First-principles data

Task: estimate the r2SCAN+U+rVV10 result for Mn$_{2}$BiRbCl$_{8}$ [P$\bar{1}$, no. 2].
Answer: electron effective mass for density of states calculations 3.7 m0, effective density of states in the conduction band at 300 K 1.8e+20 cm^-3, energy distance to the next-lowest conduction band with the same spin orientation 0.15 eV, effective hole mass 23 m0, m*$_{DOS}$,h 10 m0 and valence band effective density of states N$_{v}$ at 300 K 8.4e+20 cm^-3

Q: What does r2SCAN+rVV10 give for Ga$_{2}$HgSrCl$_{8}$ [R$\bar{3}$, no. 148]?
A: The electron effective mass for density of states calculations is 0.94 m0, the effective density of states in the conduction band at 300 K is 2.3e+19 cm^-3, the energy separation to the next conduction band is 0.43 eV, the effective hole mass is 8.9 m0, the m*$_{DOS}$,h is 15 m0 and the valence band effective density of states N$_{v}$ at 300 K is 1.5e+21 cm^-3.

Q: What does r2SCAN+U give for SrLaMnTaO6 [Pc]?
A: The electron effective mass for density of states calculations is 3.2 m0, the effective density of states in the conduction band at 300 K is 1.4e+20 cm^-3, the energy distance to the next-lowest conduction band with the same spin orientation is 0.11 eV, the effective hole mass is 12 m0, the m*$_{DOS}$,h is 13 m0 and the valence band effective density of states N$_{v}$ at 300 K is 1.2e+21 cm^-3.

Q: What does r2SCAN+U give for Mo$_{2}$VFrO$_{8}$ [P$\bar{3}$m1, no. 164]?
A: The electron effective mass for density of states calculations is 12 m0, the effective density of states in the conduction band at 300 K is 1.1e+21 cm^-3, the energy distance to the next-lowest conduction band with the same spin orientation is 0.78 eV, the effective hole mass is 5.7 m0, the m*$_{DOS}$,h is 9.7 m0 and the valence band effective density of states N$_{v}$ at 300 K is 7.6e+20 cm^-3.